Computed values

MgAu8Sn2 [Immm, orthorhombic] | DFT (r2SCAN) | reflectance at 450 nm: 67 % | reflectance at 550 nm: 72 % | reflectance at 633 nm: 76 % | reflectance at 650 nm: 77 %
Sc3NiB7 [Cmcm, orthorhombic] | DFT (r2SCAN) | reflectance at 450 nm: 40 % | reflectance at 550 nm: 41 % | reflectance at 633 nm: 41 % | reflectance at 650 nm: 41 %
Sc4Ni2Sn5 [P2/m] | DFT (r2SCAN) | reflectance at 450 nm: 55 % | reflectance at 550 nm: 58 % | reflectance at 633 nm: 61 % | reflectance at 650 nm: 62 %
Co8Si [I4/mmm, tetragonal] | DFT (r2SCAN) | reflectance at 450 nm: 60 % | reflectance at 550 nm: 65 % | reflectance at 633 nm: 66 % | reflectance at 650 nm: 66 %
Sc5Mg4Hf [P4/mmm, tetragonal] | DFT (r2SCAN) | reflectance at 450 nm: 53 % | reflectance at 550 nm: 54 % | reflectance at 633 nm: 57 % | reflectance at 650 nm: 57 %
Sr2PdSn3 [Cm, monoclinic] | DFT (r2SCAN) | reflectance at 450 nm: 52 % | reflectance at 550 nm: 54 % | reflectance at 633 nm: 52 % | reflectance at 650 nm: 52 %
MgHf6In [P4/mmm, tetragonal] | DFT (r2SCAN) | reflectance at 450 nm: 51 % | reflectance at 550 nm: 59 % | reflectance at 633 nm: 58 % | reflectance at 650 nm: 59 %
TiTa5Ir2 [P-4m2, tetragonal] | DFT (r2SCAN) | reflectance at 450 nm: 66 % | reflectance at 550 nm: 63 % | reflectance at 633 nm: 62 % | reflectance at 650 nm: 62 %
SrCu2Ge2 [I4/mmm] | DFT (r2SCAN) | reflectance at 450 nm: 43 % | reflectance at 550 nm: 39 % | reflectance at 633 nm: 34 % | reflectance at 650 nm: 33 %
MoNiPt [Imm2] | DFT (r2SCAN) | reflectance at 450 nm: 65 % | reflectance at 550 nm: 62 % | reflectance at 633 nm: 62 % | reflectance at 650 nm: 62 %
La2BC2 [I4/mmm, tetragonal] | DFT (r2SCAN) | reflectance at 450 nm: 22 % | reflectance at 550 nm: 18 % | reflectance at 633 nm: 21 % | reflectance at 650 nm: 22 %
HfAg2Zn3 [P6/mmm, hexagonal] | DFT (r2SCAN) | reflectance at 450 nm: 49 % | reflectance at 550 nm: 55 % | reflectance at 633 nm: 62 % | reflectance at 650 nm: 62 %